Calculated properties

Ba3AlS4Br (Pnma, No. 62) by HSE06 → calculated band gap 4.12 eV
NbPtAl2 (P4/mmm, No. 123), uniaxial strain ε = +0.75% along [001] by HISS → calculated band gap 0.00 eV